First-principles data

r²SCAN+rVV10 predicts that Cs2SnTeS2 (C2/m, #12) has an average volume per atom of 38.9 Å³ per atom.
r²SCAN with HSE06 band edges gives Si on Li's site in Rb2Li2SiO4 (P-1) (site 2i at 0.43 0.19 0.44) (remark: further charges may be stable) a zero-phonon line for electron capture in charge state +3 of 3.08 eV, a relaxation energy for electron capture in charge state +3 of 2.04 eV, an average phonon energy for electron capture in charge state +3 of 25 meV, a lower bound on the Huang–Rhys factor S for electron capture in charge state +3 of 81.0, a classical energy barrier to non-radiative electron capture by the defect in charge state +3 of 0.13 eV and an emission maximum assuming radiative electron capture by a center of charge +3 of 1.04 eV.
hybrid DFT (HSE06) gives Fe5Ga3Si2 (Cmcm) a calculated band gap Eg of 0.00 eV.
r²SCAN+rVV10 gives Ca5Sb3 (P6_3/mcm, #193) (remark: without LO-TO splitting) an ω_max(Γ) of 249 cm^-1.
r²SCAN+rVV10 gives Pd5Te4 (P2, #3) a ρ of 8.86 g cm⁻³, an energy relative to competing phases of 37 meV atom⁻¹, an energy of cohesion of 3.93 eV/atom and a N(EF) of 0.35 per eV per atom.
N12 gives Rb4KI5 (001) (I4/mmm, #139) (18.1-Å-thick slab) (remark: doubtful: it includes the strain energy of another functional's geometry) a surface energy per unit area of 0.04 J m-2.
r²SCAN + SOC predicts that Th3N4 (R-3m) has an intrinsic carrier density at 900 K of 1.3e+16 cm^-3.
DFT (r2SCAN) gives Nb5O12F (Pmma) an n-type DOS effective mass of 1.5 m₀, a Nc at 300 K of 4.6e+19 cm^-3, an energy separation between the two lowest conduction bands of 0.00 eV, an effective mass (holes) of 2.8 m₀, a mdh* of 3.8 m₀ and a NV (300 K) of 1.9e+20 cm^-3.
DFT (r2SCAN) predicts that ThRu (Cmcm, #63) has a C11 of 214 GPa, a C12 of 83.0 GPa, a C13 of 107 GPa, a C22 of 133 GPa, a C23 of 96.7 GPa and a C33 of 194 GPa.
r²SCAN+U predicts that Mg3Fe3(PO4)4 (P1) has a C24 of 1.7 GPa, a C25 of -0.7 GPa, a C26 of 13.1 GPa, a C34 of -0.9 GPa, a C35 of -3.6 GPa and a C36 of -7.4 GPa.
DFT-PBEsol gives VMo2 (I4/mmm, #139) a lowest q = 0 optical phonon frequency ν_opt (minus sign if imaginary) of 205.9 cm^-1.
DFT (r2SCAN) predicts that MgHfRuAu (F-43m, #216) has an E_f of -0.45 eV/atom.
r²SCAN+rVV10 predicts that Rb2K2BeP2 (R-3m) has a principal EFG component Vzz at the Rb site of -0.47 ×10²¹ V/m², an asymmetry parameter η of the Rb EFG tensor of 0.00, a size of the Rb NMR quadrupolar coupling CQ of 1.53 MHz, a highest zero-field quadrupole resonance frequency of the Rb nuclei of 0.764 MHz, a principal EFG component Vzz at the K site of 2.97 ×10²¹ V/m² and an asymmetry parameter η of the K EFG tensor of 0.00.
r²SCAN+rVV10 predicts that SnAs2Po4 (R-3m, #166) has an E_f of 0.03 eV/atom.
DFT (r2SCAN) predicts that PrIrP (I4_1md, #109) has a bare plasma frequency ωpl of 3.40 eV, a Fermi velocity vF (rms) of 4.12 ×10⁵ m/s, a product of electrical resistivity ρ and carrier mean free path λ of 18.4 ×10⁻¹⁶ Ω m², a lowest plasma frequency ωp of 3.14 eV, a largest principal plasma frequency of 3.52 eV and a resistivity scaling figure of merit ρλ for the best axis of 16.8 ×10⁻¹⁶ Ω m².
r²SCAN+U predicts that CuPdPt2O6 (Cmmm, #65) has an E_hull of 0.0 meV atom⁻¹, a ρ of 9.81 g cm⁻³ and an energy of formation including the spin-orbit interaction of -0.763 eV/atom.